DFT results

Formula, Space group, Functional, Remark, Result
GeSi3O8, P2/m, PET-OMAD-S (machine-learned potential), -, cell volume V 98.86 Å³; number of formula units Z 1
KBaSb, F-43m, WC, -, cell volume V (12 atoms) 539.5 Å³
Si2CGe, Pmc2_1, PET-MAD-S 1.6 (machine-learned potential), -, cell volume V 118.7 Å³; number of formula units Z 2
La2Np3O8Se, P-3m1, r2SCAN+U, -, cell volume V (14 atoms) 222.7 Å³; volume per atom 15.91 Å³
high-temperature monoclinic bismuth phosphate, -, r²SCAN, -, cell volume V 163.0 Å³; number of formula units Z 2; volume per atom 13.58 Å³
Sc3CoPt2, P4/mmm, GGA-PBEsol, -, cell volume V 98.67 Å³; number of atoms in the cell 6
Sc4As2O, I4/mmm, r²SCAN, -, cell volume V 247.5 Å³; number of atoms in the cell 14
Ta3PdSi3, C2/m, MACE-MPA-0 (machine-learned potential), -, cell volume V 423.8 Å³; number of atoms in the cell 28; volume per atom 15.13 Å³
MnTa2O6, P42/mnm, r²SCAN, -, cell volume V 211.5 Å³; number of formula units Z 2; volume per atom 11.75 Å³
Sm2Mn2In, P4/mbm, GGA-PBE, -, cell volume V 230.4 Å³; number of formula units Z 2
Au2InSb, P-1, PET-OMat-S (machine-learned potential), -, cell volume V (Z = 4) 365.5 Å³
Sr4CaO5, R-3m, r²SCAN, -, cell volume V (hexagonal axes) 493.8 Å³; number of formula units Z 3
ZnCoB4C16N16, P-3m1, r2SCAN+rVV10, -, cell volume V (38 atoms) 561.6 Å³; volume per atom 14.78 Å³
α-zirconium, P6_3/mmc, r²SCAN, -, cell volume V 47.02 Å³; number of atoms in the cell 2; volume per atom 23.51 Å³
In10GaPb, C2, PET-OMAD-S (machine-learned potential), -, cell volume V 612.6 Å³; number of atoms in the cell 24
V4NiPt5, P4/mmm, r²SCAN, -, cell volume V 139.3 Å³; number of formula units Z 1; volume per atom 13.93 Å³
Co4Ni, Immm, BEEF-vdW, -, cell volume V (10 atoms) 110.1 Å³
Y2RhCu, P4/mmm, r²SCAN, -, cell volume V (4 atoms) 81.28 Å³
Gd2CdGe2, P4/mbm, r²SCAN, -, cell volume V 229.1 Å³; number of formula units Z 2
HfZrSe2Te2, C2/m, r2SCAN+D3(BJ), -, cell volume V (12 atoms) 342.8 Å³
Pt2CuGa, I4/mmm, PET-MAD-S 1.6 (machine-learned potential), -, cell volume V 111.6 Å³; number of atoms in the cell 8
Ca16MnSn15O48, P-1, r2SCANh, -, cell volume V (Z = 1) 971.2 Å³
L12 MnPd3, Pm-3m, r²SCAN, -, cell volume V (4 atoms) 59.39 Å³
TiMo2AlC2, P63/mmc, PET-OMAD-S (machine-learned potential), -, cell volume V (Z = 2) 142.4 Å³
NaLaHfSnO6, R3, r²SCAN, -, "cell volume V (hexagonal axes, 30 atoms) 391.8 Å³; volume per atom 13.06 Å³"
Ag2SnSe3, Cmc2_1, GGA-PBEsol, -, cell volume V 647.3 Å³; number of atoms in the cell 24
CaMn3Te4, P-3m1, PET-OMat-S (machine-learned potential), not the ground state, cell volume V (8 atoms) 206.6 Å³
AlGa7P7Sb, Cm, GFN1-xTB (tight binding), -, cell volume V 734.5 Å³; number of formula units Z 2; volume per atom 22.95 Å³
TiGa2Al2, Cmcm, r²SCAN, -, cell volume V (Z = 4) 315.4 Å³
Hf2TaWS8, P3m1, rVV10, -, cell volume V (12 atoms) 250.8 Å³; volume per atom 20.90 Å³
CdHgZn4Se2Te4, C2, HSE, -, cell volume V 695.7 Å³; number of atoms in the cell 24
Cs2SiS3, C2/m, r2SCAN+rVV10, -, cell volume V (Z = 4) 779.3 Å³